DFT results

Task: estimate the DFT-r2SCAN result for Ni2Pd (Pnma, #62).
Answer: volume magnetization μ0M 0.59 T and spin polarisation P(EF) -77 %

Q: What does DFT-r2SCAN give for ZrRu4Zn2Ge (P4/mmm, #123)?
A: The volume magnetization μ0M is 0.11 T and the spin polarisation P(EF) is -30 %.

Task: estimate the DFT-r2SCAN result for La2Y2Ru (C2/m, #12).
Answer: volume magnetization μ0M 0.035 T and spin polarisation P(EF) 1 %

Q: What does r²SCAN+U+rVV10 give for KSrCrCl6 (P-31c, #163)?
A: The volume magnetization μ0M is 0.14 T.